DFT results

With r2SCAN, we obtain for InBa12Si5 (space group Immm) an energy above hull of 60 meV/atom, a cohesive energy of 3.17 eV/atom, a states at Fermi level of 0.24 per eV per atom, an unenhanced Sommerfeld coefficient of 10.3 mJ/(mol K²) and a density of 4.23 g/cm³.